Calculated properties

Au7Cu2 in #189 | PET-OMAD-S (machine-learned potential) | unit cell volume (Z = 1): 143.3 Å³ | volume per atom: 15.92 Å³
Ta5Mn in Cmmm | r2SCAN | unit cell volume (12 atoms): 201.8 Å³ | volume per atom: 16.82 Å³
KLaHf2O6 in #121 | SevenNet-l3i5 (machine-learned potential) | unit-cell volume: 276.6 Å³ | number of atoms in the cell: 20 | volume per atom: 13.83 Å³
Ga2AlAs3 in #22 | HISS | unit cell volume (Z = 4): 440.9 Å³
Co3Sb in #221 | PBEsol | cell volume: 48.25 Å³ | number of formula units Z: 1
Sr2MgZn in #99 | rVV10 (remark: doubtful: it relaxed to a cell whose proportions differ from the given one's by over 8%) | volume of the unit cell (4 atoms): 134.4 Å³ | volume per atom: 33.60 Å³
CsRbAg2S2 in #99 | r2SCAN | volume of the unit cell (6 atoms): 162.1 Å³
CsNaSiF6 in #216 | HSE06 | unit cell volume (36 atoms): 601.9 Å³ | volume per atom: 16.72 Å³
antiperovskite Mg3AsN | HSEsol | unit cell volume: 73.05 Å³ | number of formula units Z: 1
SiS2 in P21/c | r2SCAN+rVV10 | volume of the unit cell: 562.3 Å³ | number of formula units Z: 8
Sc3AuGa3Ge2 in #189 | HSE12s | conventional cell volume: 163.2 Å³ | number of formula units Z: 1
IrNiGe2 in Pmn21 | PBE | volume of the unit cell: 121.3 Å³ | number of formula units Z: 2 | volume per atom: 15.16 Å³
Si3GeSn2 in I-4m2 | SevenNet-l3i5 (machine-learned potential) | cell volume: 310.2 Å³ | number of formula units Z: 2
ZnSeO3 in #61 | PBEsol | conventional cell volume (40 atoms): 538.0 Å³
BaCaLaN2 in #10 | rev-vdW-DF2 | conventional cell volume: 246.2 Å³ | number of atoms in the cell: 10
zincblende AlP | PBE+D3(BJ) | unit-cell volume: 162.5 Å³ | number of atoms in the cell: 8
Ta3MoC4 in #139 | PBEsol | cell volume V (16 atoms): 172.1 Å³
AgBr2Cl in #11 | r2SCAN | cell volume: 225.4 Å³ | number of formula units Z: 2
Heusler ScNi2Ga | PET-OMAD-S (machine-learned potential) | unit cell volume: 211.7 Å³ | number of atoms in the cell: 16
Cr4Tc2NiAl2B6 in #65 | PBEsol | volume of the conventional unit cell (Z = 2): 282.6 Å³ | volume per atom: 9.420 Å³
zircon DyVO4 | r2SCAN+rVV10 | unit cell volume (Z = 4): 314.9 Å³
BaEuIrZn6 in #156 | PBEsol | cell volume V (Z = 1): 172.4 Å³ | volume per atom: 19.16 Å³
AuZn2Al6 in #189 | HSE06 | conventional cell volume: 150.7 Å³ | number of atoms in the cell: 9
L12 Pd3Sn | PBE | unit-cell volume: 65.88 Å³ | number of formula units Z: 1 | volume per atom: 16.47 Å³
α-Sn | GFN1-xTB (tight binding) | unit-cell volume: 275.4 Å³ | number of atoms in the cell: 8
MoNi2Al in #123 | SCAN+rVV10 | unit cell volume (Z = 1): 48.24 Å³ | volume per atom: 12.06 Å³
V3Mn in #123 | PBEsol | unit cell volume (Z = 1): 48.50 Å³
Mg2Pd2Ga in Immm | PET-OMat-S (machine-learned potential) | unit cell volume: 178.6 Å³ | number of atoms in the cell: 10
K2Cu3S3 in #193 | r2SCAN+rVV10 | unit cell volume: 372.0 Å³ | number of atoms in the cell: 16 | volume per atom: 23.25 Å³
Be3ZnSeTe3 in #6 | GFN1-xTB (tight binding) | conventional cell volume: 177.1 Å³ | number of formula units Z: 1
FeCo3Al2 in #164 | r2SCAN+rVV10 | volume of the conventional unit cell: 67.32 Å³ | number of atoms in the cell: 6 | volume per atom: 11.22 Å³
NbMoCdC in #164 | MS0 | unit cell volume: 120.3 Å³ | number of formula units Z: 2 | volume per atom: 15.03 Å³